D03 Cu₃Al by r2SCAN+rVV10 -> E_form -0.18 eV/atom; vs experiment: Cu3Al (phase not stated): formation enthalpy = -16.8 kcal/mol (298 K)
Pa₃O₆Cl(0001) in R-3m by DFT (PBE) -> electron work function 5.26 eV
NaCrF₄ (sodium chromium fluoride) in P2₁/c by r2SCAN meta-GGA -> largest altermagnetic splitting between spin-up and spin-down bands 0.04 eV, average altermagnetic spin splitting 0.008 eV, E(lowest non-altermagnetic order) − E(lowest altermagnetic order) 0.0 meV per magnetic atom
BaMg₂Sb₂ (barium magnesium antimonide) in P-3m1, +1.6% biaxial strain in the (0001) plane by mBJ -> calculated bandgap energy 1.26 eV